r²SCAN run on CaMgCdF6 in P42nm, tetragonal finished: electron eff. mass (ab plane) = 0.61 mₑ, electron effective mass me* along the c direction = 0.59 mₑ
r2SCAN+rVV10 run on La4CBiSb in Cmcm, orthorhombic finished: principal component of the electric field gradient at the carbon site = 1.47 ×10²¹ V/m², electric field gradient asymmetry η at the carbon nucleus = 0.03, principal component of the electric field gradient at the bismuth site = -10.6 ×10²¹ V/m², electric field gradient asymmetry η at the bismuth nucleus = 1, absolute value of the nuclear quadrupole coupling constant of bismuth = 109 MHz, highest Bi NQR frequency = 16.5 MHz
the RPA on formation and cohesion (on r2SCAN's orbitals) run on PdBi2 in I4/mcm finished: compound formation energy from RPA total energies = -0.22 eV/atom, E_coh (RPA) = 3.09 eV/atom
LDA run on TaWO4 in P-421m, tetragonal finished: formation energy from the elements = -2.65 eV/atom
r2SCAN + spin-orbit coupling run on Ag2InAlTe4 in I-4, tetragonal, electrons as charge carriers finished: peak thermoelectric power factor per relaxation time at 300 K = 3.2 ×10¹⁰ W/(m K² s), peak thermoelectric power factor per relaxation time at 600 K = 10 ×10¹⁰ W/(m K² s), peak thermoelectric power factor per relaxation time at 900 K = 18 ×10¹⁰ W/(m K² s)
HSE06 + spin-orbit coupling run on RhSbS in P213, cubic, positive charge carriers (holes) finished: Seebeck coefficient at 300 K and a carrier concentration of 1e+18 cm⁻³ = 530 μV/K, Seebeck coefficient at 300 K and a carrier concentration of 1e+19 cm⁻³ = 334 μV/K, Seebeck coefficient at 300 K and a carrier concentration of 1e+20 cm⁻³ = 157 μV/K, Seebeck coefficient at 300 K and a carrier concentration of 1e+21 cm⁻³ = 55 μV/K
r²SCAN run on TiCo6Al in P4/mmm, tetragonal finished: calculated density = 7.73 g/cm³
r2SCAN+rVV10 run on Cs3SbS3 in P213, cubic finished: 1D u_rms(Cs) at 0 K = 0.053 Å, 1D u_rms(Sb) at 0 K = 0.050 Å, 1D u_rms(S) at 0 K = 0.066 Å
HSE06 run on KNpBr6 in C2/m, monoclinic finished: theoretical band gap Eg = 1.81 eV
r²SCAN run on Al5C3N in P63mc, hexagonal finished: static εr = 14.0
r2SCAN with HSE06 band edges run on LaSi on AlGaSb2(001) (remark: this method failed a lab check: a barrier's change between two contacts on one III–V crystal; this method failed a lab check: a barrier's change between two nitrides or other such compounds on Si or Ge) finished: φBn = 0.09 eV, φBp = 0.76 eV
r²SCAN run on Hf3Rh5 contact on BeTe(110) finished: interfacial energy per unit area (γ_int) = 0.60 J/m²